Formula & Symmetry & Functional & SC transition temperature (mu star = 0.10) [K] & SC transition temperature (mu star = 0.16) [K] \\
\hline
BCuRh$_{2}$ & No. 63 & r²SCAN & 0.00 & 0.00 \\
Ba4Nb14O23 & Cmmm & GGA-PBEsol & 0.30 & 0.00 \\
N$_{3}$Ti$_{4}$ & No. 65 & r²SCAN & 2.9 & 0.64 \\
Sb$_{4}$Ta$_{5}$ & No. 87 & PBEsol + spin-orbit coupling & 0.00 & 0.00 \\
Ti4N5 & I4/m & r²SCAN & 16 & 11 \\
AsSc$_{4}$Te$_{3}$ & No. 65 & PBEsol + spin-orbit coupling & 0.00 & 0.00 \\
LuHCl & R-3m & r²SCAN & 0.00 & 0.00 \\
RhSbSc & No. 216 & r²SCAN & 1.7 & 0.45 \\
Ga$_{3}$MgRh$_{4}$ & No. 166 & r²SCAN & 0.00 & 0.00 \\
Ca$_{2}$CuIr$_{2}$ & No. 71 & r²SCAN & 0.00 & 0.00 \\
LaPd2Si2 & I4/mmm & r²SCAN & 0.72 & 0.11 \\
In$_{5}$Mg$_{6}$Sr$_{3}$ & No. 71 & r²SCAN & 2.0 & 0.80 \\
Heusler Pd$_{2}$ScSn & No. 225 & PBEsol + spin-orbit coupling & 3.3 & 1.9 \\